Calculated properties

r2SCAN+U+V (U and V by linear response) gives CoFe2F6 (P42/mnm) (element: Fe) a maximum local magnetic moment (r2SCAN+U+V) of 3.47 Bohr magnetons.